1. Se46.9Te19.1Ge19Si9Ga6 glass: a learned potential specific mass 4.307 g/cm³, number density 31.656 atoms/nm³, average CN 2.727
2. AlRh6Ti5 (space group Immm): r2SCAN volumetric mass density 8.44 g/cm³, energy above the lowest-energy combination of other phases 14 meV atom⁻¹, cohesive energy per atom 5.86 eV/atom, D(E_F) 0.67 per eV per atom